Simulation summary

r²SCAN gives HfZr2Ru3 (space group No. 164) a formation energy of -0.78 eV/atom.
r²SCAN gives La4In3Si (space group No. 25) a formation energy of -0.66 eV/atom.
r²SCAN+rVV10 gives Pt3P4 (space group No. 14) a formation energy of -0.64 eV/atom.
HSE06+D3(BJ) predicts that HfTi2Te6 (space group No. 162) has a formation energy of -0.87 eV/atom.
GGA-PBEsol gives Ag2HgSiSe2Te2 (space group No. 8) (Cm ordering, 50% unlike pairs) a formation energy of -0.14 eV/atom.
r²SCAN+U gives MgMn2(PO4)2 (space group No. 15) a formation energy of -2.57 eV/atom.
r²SCAN predicts that Pd5AuH4 (space group C2/m) has a formation energy of -0.10 eV/atom.
As measured, MgV2O6 (C2/m) has a formation enthalpy of -2208.3 kJ/mol (298 K). LDA predicts that MgV2O6 (magnesium metavanadate) (space group No. 12) (remark: doubtful: it includes the strain energy of another functional's geometry) has a formation energy of -2.74 eV/atom.
BLYP predicts that CaVO2H (space group P4/mmm) (remark: not the ground state; doubtful) has a formation energy of -2.17 eV/atom.
r²SCAN predicts that Mg4HgS5 (space group No. 87) has a formation energy of -1.32 eV/atom.
r²SCAN+rVV10 gives Sr2ZnP2 (space group No. 72) a formation energy of -1.12 eV/atom.
r²SCAN+rVV10 predicts that Ta3Te4Se2 (space group No. 12) has a formation energy of -0.59 eV/atom.
PET-MAD-S 1.6 (machine-learned potential) gives K3Ag3As2 (space group No. 166) a formation energy of -0.44 eV/atom.
PET-OMat-S (machine-learned potential) gives CuZnGaSe3 (space group No. 8) (Cm ordering, 57% unlike pairs) a formation energy of -0.52 eV/atom.
HSE gives BaCuO4 (space group No. 2) a formation energy of -1.04 eV/atom.
In experiments on Sb2S3 (stibnite, Pnma), the formation enthalpy is -151.4 kJ/mol, or -0.3138 eV/atom (298.15 K). HSE06+D3 gives Sb2S3 (antimony trisulfide) (space group No. 166) a formation energy of -0.22 eV/atom.